Calculated properties

1. Ti2AuAg3 [P4mm], on the lattice of Sc2AuAg3: PBEsol+DMFT electronic specific heat coefficient 25.638 mJ/(mol K²)
2. LaPtGa2Al4 [#123]: r²SCAN hull distance 0.0 meV/atom, E_coh 4.50 eV atom⁻¹, N(EF) 0.22 per eV per atom, bare electronic specific heat coefficient γ 4.16 mJ/(mol K²), density 6.39 g/cm³, SOC-corrected formation energy -0.791 eV atom⁻¹
3. MgNi2Te3 [#182]: PBEsol+DMFT electronic specific heat coefficient 12.018 mJ/(mol K²)
4. Mo4GeC2As [#187], at the lattice parameters of Cr4GeC2As: PBEsol+DMFT electronic specific heat coefficient 10.120 mJ/(mol K²)